| Formula | Symmetry | Method | Electronic mean free path ℓ at T = 300 K calculated with r²SCAN [nm] |
|---|---|---|---|
| YGaAl | P-6m2, #187 | phonons alone in r²SCAN, at 300 K | 7.5 |
| MgRhH | Pmma | phonons alone in r²SCAN, at 300 K | 14.9 |
| rock-salt LuBi | - | phonons alone in r²SCAN, at 300 K | 31.4 |
| Ti2CrFe4Be | P4/mmm, #123 | phonons alone in r²SCAN, at 300 K | 20.5 |